{"compound": "Zr3HfO8", "space_group": "Amm2", "method": "r2SCAN", "volume of the unit cell [Å³]": 269.1, "number of atoms in the cell": 24}
{"compound": "3R-molybdenum disulphide", "method": "PBE+D3(BJ)", "volume of the conventional unit cell (hexagonal axes, 9 atoms) [Å³]": 154.5}
{"compound": "Ba3Sn2O7", "space_group": "I4/mmm", "method": "r2SCAN", "cell volume [Å³]": 371.0, "number of formula units Z": 2}
{"compound": "monoclinic In3Au5O4 (indium gold oxide)", "space_group": "C2/m, monoclinic", "method": "PBE", "unit-cell volume (24 atoms) [Å³]": 480.9}
{"compound": "CrNiC2O6", "space_group": "R-3", "method": "PBE", "unit cell volume (hexagonal axes) [Å³]": 287.6, "number of atoms in the cell": 30, "volume per atom [Å³]": 9.587}
{"compound": "rhombohedral lithium metaphosphate", "space_group": "R3m, rhombohedral", "method": "SevenNet-l3i5+D3(BJ) (machine-learned potential)", "unit cell volume (hexagonal axes) [Å³]": 212.4, "number of formula units Z": 3}
{"compound": "trigonal GaAl3N4 (gallium aluminum nitride)", "space_group": "P3m1, trigonal", "method": "PBEsol", "cell volume (8 atoms) [Å³]": 85.66}
{"compound": "YSc2AlN4", "space_group": "C2/m", "method": "PBEsol", "volume of the conventional unit cell [Å³]": 182.1, "number of atoms in the cell": 16, "volume per atom [Å³]": 11.38}
{"compound": "monoclinic TiAlN2 (titanium aluminum nitride)", "space_group": "Cm, monoclinic", "method": "r2SCAN", "cell volume V (Z = 8) [Å³]": 336.8, "volume per atom [Å³]": 10.52}
{"compound": "cubic Sc2O (scandium oxide)", "space_group": "Fd-3m, cubic", "method": "r2SCAN", "conventional cell volume (Z = 16) [Å³]": 745.4, "volume per atom [Å³]": 15.53}
{"compound": "trigonal GaInPSb", "space_group": "P3m1, trigonal", "method": "SevenNet-0 (machine-learned potential)", "unit cell volume [Å³]": 112.4, "number of atoms in the cell": 4, "volume per atom [Å³]": 28.10}
{"compound": "tetragonal copper germanide", "space_group": "I4/mmm, tetragonal", "method": "vdW-DF-cx", "unit cell volume [Å³]": 99.09, "number of formula units Z": 2, "volume per atom [Å³]": 12.39}
{"compound": "rhombohedral NaYSe2 (sodium yttrium selenide)", "space_group": "R-3m, rhombohedral", "method": "PET-OMAD-S (machine-learned potential)", "volume of the unit cell (hexagonal axes, Z = 3) [Å³]": 299.5}
{"compound": "monoclinic CdH2O4Pt", "space_group": "P21/c, monoclinic", "method": "r2SCAN+rVV10", "unit cell volume (16 atoms) [Å³]": 151.0}
{"compound": "orthorhombic HfTi4N5 (hafnium titanium nitride)", "space_group": "Immm, orthorhombic", "method": "MACE-MPA-0 (machine-learned potential)", "volume of the unit cell [Å³]": 201.2, "number of formula units Z": 2}
{"compound": "cubic antiperovskite Ca3GeO", "space_group": "Pm-3m, cubic", "method": "PBE", "cell volume [Å³]": 107.5, "number of atoms in the cell": 5}
{"compound": "KClF2", "space_group": "R-3m", "method": "HSE06", "volume of the unit cell (hexagonal axes, Z = 3) [Å³]": 283.2}
{"compound": "tetragonal intermetallic Ti3Co2", "space_group": "P4/mmm, tetragonal", "method": "MEAM (force field)", "unit cell volume (10 atoms) [Å³]": 134.8}
{"compound": "cubic intermetallic Ta3Ni", "space_group": "Pm-3n, cubic", "method": "OFR2", "cell volume (Z = 2) [Å³]": 128.5, "volume per atom [Å³]": 16.07}
{"compound": "tetragonal intermetallic FeNi6Au", "space_group": "P4/mmm, tetragonal", "method": "r2SCAN", "volume of the unit cell (Z = 1) [Å³]": 92.48}
{"compound": "Y2AuAg", "space_group": "Amm2", "method": "HSE06", "cell volume V [Å³]": 195.2, "number of formula units Z": 2}
{"compound": "cubic intermetallic MgSnCu4", "space_group": "F-43m, cubic", "method": "PBEsol", "conventional cell volume (24 atoms) [Å³]": 338.0, "volume per atom [Å³]": 14.08}
{"compound": "tetragonal intermetallic NiAg", "space_group": "P4/mmm, tetragonal", "method": "PBEsol", "conventional cell volume [Å³]": 26.91, "number of atoms in the cell": 2}
{"compound": "monoclinic CaMnO8P2", "space_group": "C2/m, monoclinic", "method": "r2SCAN+U", "unit-cell volume (24 atoms) [Å³]": 277.2}
{"compound": "hexagonal boron arsenide", "space_group": "P63/mmc, hexagonal", "method": "rev-vdW-DF2", "unit-cell volume [Å³]": 72.97, "number of atoms in the cell": 4, "volume per atom [Å³]": 18.24}
{"compound": "orthorhombic FeLa4Sb2Se10", "space_group": "Pbcm, orthorhombic", "method": "PBE+U", "conventional cell volume (Z = 4) [Å³]": 1762}
{"compound": "KPdO6Br", "space_group": "P312", "method": "r2SCAN", "volume of the unit cell (9 atoms) [Å³]": 131.8, "volume per atom [Å³]": 14.65}
{"compound": "trigonal GaGeSb", "space_group": "P-3m1, trigonal", "method": "r2SCAN", "unit cell volume [Å³]": 162.0, "number of atoms in the cell": 6, "volume per atom [Å³]": 27.00}
{"compound": "Cu2Si", "space_group": "Immm", "method": "r2SCAN+D3(BJ)", "volume of the conventional unit cell (6 atoms) [Å³]": 69.94, "volume per atom [Å³]": 11.66}
{"compound": "MoO2F2", "space_group": "R3", "method": "r2SCAN+rVV10", "unit cell volume (hexagonal axes, 45 atoms) [Å³]": 704.7, "volume per atom [Å³]": 15.66}
{"compound": "tetragonal intermetallic CoPtNi3Al5", "space_group": "I4mm, tetragonal", "method": "PBEsol", "unit cell volume [Å³]": 486.9, "number of formula units Z": 4, "volume per atom [Å³]": 12.17}
{"compound": "hexagonal C8Hf2InSbZr7", "space_group": "P-6m2, hexagonal", "method": "r2SCAN", "conventional cell volume [Å³]": 568.5, "number of formula units Z": 2}